r²SCAN+rVV10 gives Rb<sub>3</sub>Sb<sub>2</sub>I<sub>6</sub>Cl<sub>3</sub> [No. 164] an I quadrupolar coupling magnitude of 854 MHz, a highest NQR transition frequency for I of 256 MHz, a V<sub>zz</sub>(Cl) of 11.3 ×10²¹ V/m², a η<sub>Q</sub>(Cl) of 0.09, a Cl quadrupolar coupling magnitude of 22.3 MHz and a highest NQR transition frequency for Cl of 11.2 MHz. r2SCAN gives CrGaPtO<sub>6</sub> [No. 102] a μ<sub>0M</sub> of 0.13 T and a spin polarization at E<sub>F</sub> of 100 %.